r2SCAN gives Li2PdC3 (space group P-3m1) a magnetic moment of 0.00 μB per atom.
r2SCAN predicts that CaNiSi₂ (space group Cmcm) has a magnetic moment of 0.00 μB per atom.
r2SCAN+rVV10 gives CsTi₂Bi₂N (space group P4/mmm) a magnetic moment of 0.00 μB per atom.
r2SCAN+rVV10 predicts that HgPt₂Te₃ (space group P3̄m1) has a magnetic moment of 0.00 μB per atom.